Calculated properties

CoCrH2O4 in P-3m1 / r2SCAN+U / E_hull: 24 meV per atom / crystal density: 4.58 g/cc
F10HSSb in P2_1/c / r2SCAN+rVV10 / E_hull: 0.0 meV per atom / cohesive energy of the solid: 3.44 eV atom⁻¹ / crystal density: 3.43 g/cc / formation enthalpy with spin-orbit coupling: -2.122 eV atom⁻¹
Ba2TeBr2 in P-3m1 / r2SCAN+rVV10 / E_hull: 32 meV per atom / cohesive energy of the solid: 4.33 eV atom⁻¹ / crystal density: 4.70 g/cc / formation enthalpy with spin-orbit coupling: -2.342 eV atom⁻¹
Cl6GeSnTl2 in Cm / r2SCAN+rVV10 / E_hull: 65 meV per atom / cohesive energy of the solid: 3.12 eV atom⁻¹ / crystal density: 4.37 g/cc / formation enthalpy with spin-orbit coupling: -1.073 eV atom⁻¹
Ba2Ti3S8 in C2/m / r2SCAN+rVV10 / E_hull: 104 meV per atom / cohesive energy of the solid: 5.14 eV atom⁻¹ / crystal density: 3.50 g/cc
Br10Pr6Ru in P-1 / r2SCAN+rVV10 (remark: 4f levels left out) / E_hull: 0.0 meV per atom / crystal density: 4.99 g/cc / total magnetization excluding 4f moments: 0.00 μB per formula unit
Cl6Cs2GaTi in Immm / r2SCAN+U+rVV10 / E_hull: 57 meV per atom / crystal density: 3.38 g/cc
Br6Ca2Pu in R-3 / r2SCAN+rVV10 / E_hull: 77 meV per atom / cohesive energy of the solid: 3.95 eV atom⁻¹ / crystal density: 4.20 g/cc / formation enthalpy with spin-orbit coupling: -2.015 eV atom⁻¹
C20H16Br2 in P-1 / r2SCAN+rVV10 / E_hull: 137 meV per atom / cohesive energy of the solid: 5.13 eV atom⁻¹ / crystal density: 1.79 g/cc
EuTiO3Cl in C2/m / DFT (r2SCAN) / E_hull: 0.0 meV per atom / cohesive energy of the solid: 5.91 eV atom⁻¹ / crystal density: 5.09 g/cc
Br6Na5Tl in C2/m / r2SCAN+rVV10 / E_hull: 25 meV per atom / cohesive energy of the solid: 3.04 eV atom⁻¹ / crystal density: 4.00 g/cc / formation enthalpy with spin-orbit coupling: -1.618 eV atom⁻¹
Br8Ce2Li in C2/m / r2SCAN+rVV10 / E_hull: 27 meV per atom / cohesive energy of the solid: 3.90 eV atom⁻¹ / crystal density: 4.80 g/cc
Ge7Si9 in P1 / DFT (r2SCAN) / E_hull: 9 meV per atom / cohesive energy of the solid: 4.31 eV atom⁻¹ / crystal density: 3.73 g/cc
CrTiF6 in C2/m / r2SCAN+U / E_hull: 3 meV per atom / crystal density: 3.37 g/cc
AgSScSe in R3m / DFT (r2SCAN) / E_hull: 16 meV per atom / cohesive energy of the solid: 4.45 eV atom⁻¹ / crystal density: 4.90 g/cc
AgF8GaSr2 in C2/m / DFT (r2SCAN) / E_hull: 59 meV per atom / cohesive energy of the solid: 4.61 eV atom⁻¹ / crystal density: 4.52 g/cc